Simulation summary

With r2SCAN+rVV10, we obtain for P21/c Ba2TiO4 (001) on an I-42m Ag2ZnSnS4 (110) substrate a work of separation per unit area of 0.73 J m-2, a minimum distance across the interface d_min of 2.26 angstrom and a potential step due to the interface dipole of -2.54 eV.
Calculations on orthorhombic IrHfSi (Pnma) with DFT-HSE06 yield an atomic volume of 15.6 Å3/atom.